| compound | space group | case | method | computed optical absorption edge minus bandgap (with SOC) [eV] | index of refraction at λ = 589 nm with spin–orbit interaction | optical birefringence at λ = 589 nm with spin-orbit interaction |
|---|---|---|---|---|---|---|
| ZnGa4Se5 | P-3m1 | gap: HSE06, wavelength: 589, thickness: 500 | an independent-particle absorption spectrum with spin-orbit coupling (r²SCAN, with HSE06's shift) | 0.14 | 2.82 | 0.007 |